First-principles data

Calculations on Ba2Au5Ga3 (space group P-4m2) with r²SCAN yield a reflectance (450 nm) of 56 %, a reflectance (550 nm) of 60 %, a reflectance (633 nm) of 66 % and a reflectance (650 nm) of 66 %.

With r²SCAN, we obtain for ScPt2Cu (space group I4/mmm) a reflectance (450 nm) of 53 %, a reflectance (550 nm) of 55 %, a reflectance (633 nm) of 59 % and a reflectance (650 nm) of 60 %.

Calculations on YScMgRu (space group P4mm) with r²SCAN yield a reflectance (450 nm) of 48 %, a reflectance (550 nm) of 56 %, a reflectance (633 nm) of 53 % and a reflectance (650 nm) of 53 %.

Calculations on Na3Zn4F12 (space group Im-3) with r²SCAN yield a reflectance (450 nm) of 1 %, a reflectance (550 nm) of 2 %, a reflectance (633 nm) of 2 % and a reflectance (650 nm) of 2 %.

With r²SCAN, we obtain for Au3GaSb (space group P21/m) a reflectance (450 nm) of 59 %, a reflectance (550 nm) of 62 %, a reflectance (633 nm) of 64 % and a reflectance (650 nm) of 65 %.

Calculations on Sr2Ir2O7 (space group Fd-3m) with r²SCAN yield a reflectance (450 nm) of 13 %, a reflectance (550 nm) of 7 %, a reflectance (633 nm) of 11 % and a reflectance (650 nm) of 29 %.

Calculations on Ag3GeO4 (space group P-43n) with r²SCAN yield a reflectance (450 nm) of 14 %, a reflectance (550 nm) of 13 %, a reflectance (633 nm) of 14 % and a reflectance (650 nm) of 14 %.

With r²SCAN, we obtain for YZr2Ir2In3 (space group Amm2) a reflectance (450 nm) of 51 %, a reflectance (550 nm) of 54 %, a reflectance (633 nm) of 55 % and a reflectance (650 nm) of 55 %.

With r²SCAN, we obtain for Sr2CoGaN (space group P4/mmm) a reflectance (450 nm) of 40 %, a reflectance (550 nm) of 41 %, a reflectance (633 nm) of 37 % and a reflectance (650 nm) of 39 %.

Calculations on Pd8In2As (space group P4/mmm) with r²SCAN yield a reflectance (450 nm) of 56 %, a reflectance (550 nm) of 65 %, a reflectance (633 nm) of 67 % and a reflectance (650 nm) of 67 %.

Calculations on Os3AlSi2 (space group P4/mmm) with r²SCAN yield a reflectance (450 nm) of 38 %, a reflectance (550 nm) of 28 %, a reflectance (633 nm) of 15 % and a reflectance (650 nm) of 15 %.

With r²SCAN, we obtain for CaSc4Rh5 (space group P4/mmm) a reflectance (450 nm) of 27 %, a reflectance (550 nm) of 51 %, a reflectance (633 nm) of 61 % and a reflectance (650 nm) of 62 %.

Calculations on MgIr6Si4 (space group P-6m2) with r²SCAN yield a reflectance (450 nm) of 45 %, a reflectance (550 nm) of 48 %, a reflectance (633 nm) of 50 % and a reflectance (650 nm) of 51 %.

With r²SCAN, we obtain for Mo2GeC (space group P63/mmc) a reflectance (450 nm) of 49 %, a reflectance (550 nm) of 61 %, a reflectance (633 nm) of 66 % and a reflectance (650 nm) of 67 %.

Calculations on ThOs2Ge2 (space group I4/mmm) with r²SCAN yield a reflectance (450 nm) of 43 %, a reflectance (550 nm) of 41 %, a reflectance (633 nm) of 37 % and a reflectance (650 nm) of 37 %.

With r²SCAN, we obtain for NbMnRuZn (space group F-43m) a reflectance (450 nm) of 56 %, a reflectance (550 nm) of 57 %, a reflectance (633 nm) of 59 % and a reflectance (650 nm) of 59 %.

Calculations on beta1-NdMg3 with r²SCAN yield a reflectance (450 nm) of 52 %, a reflectance (550 nm) of 59 %, a reflectance (633 nm) of 53 % and a reflectance (650 nm) of 54 %.